{"formula": "Cs3Tb2DyS6", "sg": "C2/m", "case": "Mg on Dy's site, in the growth that favours it most", "xc": "r²SCAN+rVV10 with HSE06 band edges", "remark": "further charges may be stable", "formation energy with Fermi level in mid gap [eV]": 0.67}
{"formula": "trigonal ordered CdSe0.5S0.5", "sg": "#156", "case": "substitutional chromium on the cadmium site, site 1b at 1/3 2/3 0.48, in the growth that favours it most", "xc": "r²SCAN+rVV10 with HSE06 band edges", "formation energy with Fermi level in mid gap [eV]": 1.07}